First-principles data

According to DFT (r2SCAN), zirconium vanadium sulfide (ZrV4S8) in P63/mmc, No. 194 has a dNN(V–S) of 2.33 angstrom and a dNN(Zr–S) of 2.55 angstrom.

According to DFT (r2SCAN), the Ba-Sr-Ca compound Ba4Sr3Ca2 in C2/m, No. 12 has a dNN(Ba–Ca) of 4.18 angstrom, a dNN(Sr–Ca) of 4.19 angstrom, a NN Sr–Sr separation of 4.24 angstrom and a dNN(Ba–Sr) of 4.31 angstrom.

At the DFT (r2SCAN) level, LuBiO2 in R-3m shows a dNN(Lu–O) of 2.24 angstrom and a dNN(Bi–O) of 2.39 angstrom.

At the DFT (r2SCAN) level, Hf2AgZn in P4mm shows a dNN(Ag–Zn) of 2.69 angstrom, a dNN(Hf–Zn) of 2.95 angstrom and a dNN(Hf–Ag) of 3.03 angstrom.

At the DFT (r2SCAN) level, the La-Cu-In compound LaCu10In in Pmmm, No. 47 shows a NN Cu–Cu separation of 2.44 angstrom, a dNN(Cu–In) of 2.69 angstrom and a dNN(La–Cu) of 2.97 angstrom.

According to r2SCAN+U, francium molybdenum fluoride (Fr2MoF6) in I4/mmm, No. 139 has a dNN(Mo–F) of 1.94 angstrom and a dNN(Fr–F) of 3.25 angstrom.

At the DFT (r2SCAN) level, Ca8B3N8 in C2/m, No. 12 shows a dNN(B–N) of 1.36 angstrom and a dNN(Ca–N) of 2.31 angstrom.

According to DFT (r2SCAN), titanium copper antimonide (Ti10CuSb5) in I422, No. 97 has a dNN(Cu–Sb) of 2.61 angstrom, a NN Ti–Ti separation of 2.61 angstrom, a dNN(Ti–Sb) of 2.75 angstrom and a dNN(Ti–Cu) of 2.76 angstrom.

According to DFT (r2SCAN), Zn2(TeO3)F2 in Pnma has a dNN(Te–O) of 1.87 angstrom, a dNN(Zn–O) of 2.01 angstrom and a dNN(Zn–F) of 2.10 angstrom.

At the DFT (r2SCAN) level, the W-Ir-Ga compound WIr5Ga4 in P4/mmm, No. 123 shows a dNN(Ir–Ga) of 2.60 angstrom and a dNN(W–Ir) of 2.75 angstrom.

At the r2SCAN+rVV10 level, RbTcH2Br8 in C2/m, No. 12 shows a dNN(H–Br) of 1.46 angstrom, a dNN(Tc–Br) of 2.48 angstrom and a dNN(Rb–Br) of 3.41 angstrom.

According to r2SCAN+U, EuFe4Cm3O12 in Pm, No. 6 has a dNN(Fe–O) of 2.00 angstrom, a dNN(Eu–O) of 2.29 angstrom and a nearest-neighbour distance d(Cm–O) of 2.32 angstrom.

According to DFT (r2SCAN), NaAlP2S6 in Fdd2, No. 43 has a dNN(P–S) of 2.02 angstrom, a dNN(Al–S) of 2.41 angstrom and a dNN(Na–S) of 2.89 angstrom.

According to r2SCAN+rVV10, Ba4SeCl6 in Imm2, No. 44 has a dNN(Ba–Cl) of 3.03 angstrom and a dNN(Ba–Se) of 3.13 angstrom.

According to DFT (r2SCAN), potassium nickel hafnium selenide (K2Ni2HfSe4) in P-1, No. 2 has a NN Ni–Ni separation of 2.37 angstrom, a dNN(Ni–Se) of 2.37 angstrom, a dNN(Hf–Se) of 2.68 angstrom and a dNN(K–Se) of 3.23 angstrom.

According to DFT (r2SCAN), the Mg-Pd-Au compound Mg2Pd2Au3 in C2/m, No. 12 has a dNN(Mg–Pd) of 2.75 angstrom, a NN Au–Au separation of 2.81 angstrom and a dNN(Mg–Au) of 2.82 angstrom.